DFT results

1. Ag₁₆Ca₆P (Im-3m): r²SCAN energy above hull 0.0 meV/atom, cohesive energy 3.02 eV/atom, states at Fermi level 0.39 per eV per atom, unenhanced Sommerfeld coefficient 21.2 mJ/(mol K²), density 6.73 g/cm³
2. CuMn₁₀Ge₅ (I422): r²SCAN energy above hull 21 meV/atom, cohesive energy 3.63 eV/atom, states at Fermi level 0.33 per eV per atom, unenhanced Sommerfeld coefficient 12.6 mJ/(mol K²), density 7.05 g/cm³
3. InMg₄Ba₅ (P4/mmm): r²SCAN energy above hull 49 meV/atom, cohesive energy 2.09 eV/atom, states at Fermi level 0.77 per eV per atom, unenhanced Sommerfeld coefficient 18.2 mJ/(mol K²), density 3.62 g/cm³
4. Au₂CuTa (P4/mmm): r²SCAN energy above hull 47 meV/atom, cohesive energy 4.73 eV/atom, states at Fermi level 0.48 per eV per atom, unenhanced Sommerfeld coefficient 4.56 mJ/(mol K²), density 16.68 g/cm³, formation energy with spin-orbit coupling -0.079 eV/atom
5. Nb₃PuBa₄O₁₂ (Im-3m): r²SCAN energy above hull 43 meV/atom, cohesive energy 6.38 eV/atom, states at Fermi level 0.26 per eV per atom, unenhanced Sommerfeld coefficient 12.2 mJ/(mol K²), density 7.08 g/cm³, formation energy with spin-orbit coupling -3.141 eV/atom
6. GaCu₂BaS₄ (I-42m): r²SCAN energy above hull 71 meV/atom, cohesive energy 4.04 eV/atom, states at Fermi level 0.37 per eV per atom, unenhanced Sommerfeld coefficient 7.04 mJ/(mol K²), density 4.54 g/cm³
7. AlGaCr₄C₂ (P-6m2): r²SCAN energy above hull 1 meV/atom, cohesive energy 4.56 eV/atom, states at Fermi level 0.46 per eV per atom, unenhanced Sommerfeld coefficient 8.72 mJ/(mol K²), density 6.04 g/cm³
8. Cs3Pu2ZrSe6 (C2/m): r2SCAN+rVV10 energy above hull 28 meV/atom, cohesive energy 4.40 eV/atom, states at Fermi level 0.51 per eV per atom, unenhanced Sommerfeld coefficient 14.5 mJ/(mol K²), density 6.29 g/cm³, formation energy with spin-orbit coupling -1.718 eV/atom
9. Al₂CoTi₆ (P-62m): r²SCAN energy above hull 43 meV/atom, cohesive energy 4.75 eV/atom, states at Fermi level 1.01 per eV per atom, unenhanced Sommerfeld coefficient 21.33 mJ/(mol K²), density 4.58 g/cm³
10. Cu₂VNbGe₄ (P4mm): r²SCAN energy above hull 36 meV/atom, cohesive energy 4.49 eV/atom, states at Fermi level 0.23 per eV per atom, unenhanced Sommerfeld coefficient 4.32 mJ/(mol K²), density 8.01 g/cm³
11. Co₃FeMo₂ (P6₃/mmc): r²SCAN energy above hull 147 meV/atom, cohesive energy 4.94 eV/atom, states at Fermi level 1.03 per eV per atom, unenhanced Sommerfeld coefficient 14.58 mJ/(mol K²), density 9.45 g/cm³
12. Rh5ZnGa6 (Immm): r²SCAN energy above hull 83 meV/atom, cohesive energy 4.39 eV/atom, states at Fermi level 0.25 per eV per atom, unenhanced Sommerfeld coefficient 7.1 mJ/(mol K²), density 9.93 g/cm³
13. Zr₄CNS₂ (P-3m1): r²SCAN energy above hull 42 meV/atom, cohesive energy 6.82 eV/atom, states at Fermi level 0.37 per eV per atom, unenhanced Sommerfeld coefficient 6.96 mJ/(mol K²), density 6.19 g/cm³
14. Cr₂BiCaO₆ (Pmn2₁): r2SCAN+U energy above hull 36 meV/atom, states at Fermi level 0.16 per eV per atom, unenhanced Sommerfeld coefficient 3.8 mJ/(mol K²), density 6.73 g/cm³, formation energy with spin-orbit coupling -2.213 eV/atom
15. ZnPd₆Sc₅ (Immm): r²SCAN energy above hull 23 meV/atom, cohesive energy 4.70 eV/atom, states at Fermi level 0.52 per eV per atom, unenhanced Sommerfeld coefficient 14.9 mJ/(mol K²), density 7.47 g/cm³
16. GaBaGe (P-6m2): r²SCAN energy above hull 9 meV/atom, cohesive energy 3.56 eV/atom, states at Fermi level 0.42 per eV per atom, unenhanced Sommerfeld coefficient 2.97 mJ/(mol K²), density 5.59 g/cm³
17. FeNi2CuN (P4/mmm): r²SCAN energy above hull 55 meV/atom, cohesive energy 4.57 eV/atom, states at Fermi level 0.53 per eV per atom, unenhanced Sommerfeld coefficient 6.20 mJ/(mol K²), density 7.97 g/cm³
18. ZrSc₄Y (Amm2): r²SCAN energy above hull 46 meV/atom, cohesive energy 4.28 eV/atom, states at Fermi level 1.16 per eV per atom, unenhanced Sommerfeld coefficient 16.44 mJ/(mol K²), density 3.86 g/cm³
19. MnCsP₂S₇ (C2): r2SCAN+rVV10 energy above hull 0.0 meV/atom, cohesive energy 3.68 eV/atom, states at Fermi level 0.10 per eV per atom, unenhanced Sommerfeld coefficient 2.8 mJ/(mol K²), density 2.87 g/cm³
20. Ni₂ScSb₂ (P4/nmm): r²SCAN energy above hull 281 meV/atom, cohesive energy 4.10 eV/atom, states at Fermi level 0.48 per eV per atom, unenhanced Sommerfeld coefficient 5.65 mJ/(mol K²), density 7.20 g/cm³, formation energy with spin-orbit coupling -0.409 eV/atom
21. Sc₆AsSe₅ (C2/m): r²SCAN energy above hull 13 meV/atom, cohesive energy 5.11 eV/atom, states at Fermi level 0.49 per eV per atom, unenhanced Sommerfeld coefficient 13.9 mJ/(mol K²), density 5.00 g/cm³
22. Ag₃Cu (C2/m): r²SCAN energy above hull 57 meV/atom, cohesive energy 3.07 eV/atom, states at Fermi level 0.27 per eV per atom, unenhanced Sommerfeld coefficient 2.52 mJ/(mol K²), density 10.15 g/cm³
23. HfScSb (I4/mmm): r²SCAN energy above hull 33 meV/atom, cohesive energy 5.05 eV/atom, states at Fermi level 0.92 per eV per atom, unenhanced Sommerfeld coefficient 6.48 mJ/(mol K²), density 8.42 g/cm³, formation energy with spin-orbit coupling -0.738 eV/atom
24. Al₆AuBa (P4/mmm): r²SCAN energy above hull 8 meV/atom, cohesive energy 3.72 eV/atom, states at Fermi level 0.25 per eV per atom, unenhanced Sommerfeld coefficient 4.64 mJ/(mol K²), density 4.87 g/cm³, formation energy with spin-orbit coupling -0.362 eV/atom